DFT results

According to HSE06 hybrid DFT, Cu2NaKRb2P2 (Pm) has a volume of the conventional unit cell (8 atoms) of 218.0 Å³.
According to r²SCAN+D3(BJ)-ATM, Ga<sub>4</sub>BNP<sub>4</sub> (Cm, monoclinic) has a volume of the conventional unit cell (20 atoms) of 325.6 Å³.
According to r2SCAN meta-GGA, ZnCdHg<sub>4</sub>Se<sub>2</sub>Te<sub>4</sub> (C2, monoclinic) has a volume of the conventional unit cell of 732.2 Å³ and a number of formula units Z of 2.
At the DFT (PBEsol) level, Al<sub>3</sub>BN<sub>4</sub> (Pm, monoclinic) shows a volume of the conventional unit cell (Z = 2) of 148.5 Å³.
According to PET-OMat-S (machine-learned potential), MgLu<sub>3</sub>Rh<sub>3</sub>Cu<sub>2</sub> (Amm2, orthorhombic) has a volume of the conventional unit cell of 327.1 Å³ and a number of formula units Z of 2.
At the r2SCAN meta-GGA level, germanium oxide (GeO<sub>2</sub>) (C222<sub>1</sub>, orthorhombic) shows a volume of the conventional unit cell of 388.6 Å³ and a number of formula units Z of 8.
According to EAM (force field), PdAu (Pmma) has a volume of the conventional unit cell of 63.55 Å³ and a number of atoms in the cell of 4.
At the r2SCAN meta-GGA level, Zn<sub>6</sub>GeSi<sub>2</sub>Se<sub>12</sub> (I-42m, tetragonal) shows a volume of the conventional unit cell of 1016 Å³ and a number of atoms in the cell of 42.
At the r2SCAN meta-GGA level, Y<sub>2</sub>Si<sub>3</sub>N<sub>6</sub> (C2/m, monoclinic) shows a volume of the conventional unit cell (22 atoms) of 274.6 Å³.
According to MACE-MPA-0 (machine-learned potential), Na4SeSO8 (F222) has a volume of the conventional unit cell (Z = 4) of 786.2 Å³.
According to r²SCAN+rVV10, Cs<sub>3</sub>In<sub>2</sub>Cl<sub>9</sub> (R-3c, rhombohedral) has a volume of the conventional unit cell (hexagonal axes, Z = 6) of 2491 Å³ and a volume per atom of 29.66 Å³.
At the PET-MAD-S 1.6 (machine-learned potential) level, RbAgAlF6 (C2) shows a volume of the conventional unit cell (Z = 2) of 309.2 Å³.
According to DFT (PBEsol), Sc<sub>6</sub>FePb<sub>2</sub> (P-62m, hexagonal) has a volume of the conventional unit cell (Z = 1) of 196.7 Å³.
According to PET-OMAD-S (machine-learned potential), Cu<sub>4</sub>Cd<sub>3</sub>GeBi<sub>4</sub> (P-43m, cubic) has a volume of the conventional unit cell of 261.1 Å³ and a number of atoms in the cell of 12.
At the LDA+U level, ZnVF<sub>5</sub> (C2/c, monoclinic) shows a volume of the conventional unit cell (Z = 4) of 336.8 Å³.
According to DFT (PBEsol), TaMnFeSn (F-43m, cubic) has a volume of the conventional unit cell (Z = 4) of 223.2 Å³.